monoclinic Ni<sub>7</sub>ScZr (Cm) by SevenNet-l3i5 (machine-learned potential) -> conventional cell volume 231.0 Å³, number of atoms in the cell 18, volume per atom 12.83 Å³
orthorhombic TiGeTe<sub>4</sub> (Cmc2<sub>1</sub>) by SevenNet-0+D3(BJ) (machine-learned potential) -> volume of the conventional unit cell (Z = 4) 636.7 Å³
VO2(B) (C2/m) by DFT-PBEsol -> volume of the unit cell (24 atoms) 265.8 Å³
rhombohedral Zn<sub>3</sub>MgGe<sub>2</sub>O<sub>8</sub> (R-3m) by DFT-PBEsol -> volume of the unit cell (hexagonal axes) 432.7 Å³, number of formula units Z 3
orthorhombic W<sub>3</sub>NbS<sub>8</sub> (Imm2) by rev-vdW-DF2 -> unit cell volume (Z = 2) 436.7 Å³
rhombohedral CuIr<sub>8</sub>Y<sub>3</sub> (R3m) by DFT-r2SCAN -> unit cell volume (hexagonal axes, 36 atoms) 625.3 Å³
Pd2AuZn3 (P4/mmm) by optB88-vdW -> unit-cell volume (Z = 1) 88.82 Å³
tetragonal ZnCd<sub>2</sub>Li<sub>6</sub>Si<sub>3</sub>Se<sub>12</sub> (I-4) by r2SCAN+rVV10 -> volume of the unit cell (48 atoms) 1122 Å³, volume per atom 23.38 Å³
Zr9Mn7Tl2In12 (Fm-3m) by DFT-PBE -> unit cell volume 2464 Å³, number of formula units Z 4
MgCu2SiSTe3 (Cm) by DFT (LDA) -> unit-cell volume (Z = 2) 385.2 Å³
monoclinic Mo<sub>3</sub>K<sub>2</sub>O<sub>10</sub> (C2/c) by HSEsol -> volume of the unit cell (Z = 4) 970.8 Å³
Cd3TeS2 (Cc) by DFT-r2SCAN -> volume of the unit cell (24 atoms) 679.7 Å³
tetragonal CoCu<sub>2</sub>Sr<sub>2</sub>O<sub>2</sub>S<sub>2</sub> (I4/mmm) by DFT-r2SCAN -> unit cell volume (18 atoms) 280.1 Å³, volume per atom 15.56 Å³
cubic Fe<sub>2</sub>MnP (Fm-3m) by DFT-r2SCAN -> volume of the unit cell (Z = 4) 170.9 Å³, volume per atom 10.68 Å³
AgMn2GaSe4 (I-42m) by DFT-r2SCAN (remark: not the ground state) -> cell volume (Z = 2) 403.2 Å³
tetragonal Pt<sub>3</sub>Ir<sub>3</sub>Zr<sub>2</sub>B<sub>2</sub> (P4mm) by DFT-PBE -> unit-cell volume 151.0 Å³, number of atoms in the cell 10
rhombohedral CaZrB<sub>2</sub>O<sub>6</sub> (R-3) by DFT-r2SCAN -> cell volume V (hexagonal axes, 30 atoms) 340.5 Å³, volume per atom 11.35 Å³
tetragonal NiRu<sub>3</sub>Y<sub>4</sub> (I4/mmm) by PET-OMat-S (machine-learned potential) -> unit-cell volume (16 atoms) 313.9 Å³
orthorhombic Hf<sub>4</sub>CN (Cmmm) by SevenNet-l3i5 (machine-learned potential) -> conventional cell volume 191.4 Å³, number of formula units Z 2
Al6CuPtRu4 (C2/m) by MACE-MPA-0 (machine-learned potential) -> cell volume V 325.3 Å³, number of atoms in the cell 24, volume per atom 13.56 Å³
cubic TcMoNa<sub>2</sub>O<sub>6</sub> (Fm-3m) by r2SCAN+U -> conventional cell volume (40 atoms) 458.8 Å³
MgPt4Ni4 (I4/mmm) by EAM (force field) -> unit cell volume (18 atoms) 245.2 Å³
defect stannite In<sub>2</sub>HgTe<sub>4</sub> by r2SCAN+D4 -> volume of the unit cell (14 atoms) 494.8 Å³
Ni4AgS8 (F-43m) by DFT-r2SCAN -> cell volume 898.9 Å³, number of atoms in the cell 52, volume per atom 17.29 Å³